La8 Rh2 Ru1 (space group C2/m)
functional: r2SCAN meta-GGA
N_5d(E_F) of La in states/(eV·La atom): 1.01
N_4f(E_F) of La in states/(eV·La atom): 0.094
N_4d(E_F) of Ru in states/(eV·Ru atom): 0.24
N_4d(E_F) of Rh in states/(eV·Rh atom): 0.15